| crystal | symmetry | theory | plasma frequency anisotropy ωp,mid/ωp,max along the principal axes | solar absorptance of a flat surface [%] | light transmittance τv of a layer of thickness 10 nm under daylight illumination [%] | −Re(ε)/Im(ε) at a wavelength of 300 nm | R(300 nm) [%] | reflectivity difference ΔR between polarisations at λ = 300 nm [points] |
|---|---|---|---|---|---|---|---|---|
| TiHg | P4/mmm | r²SCAN | 1 | 47 | 26 | 0.00 | 36 | 12 |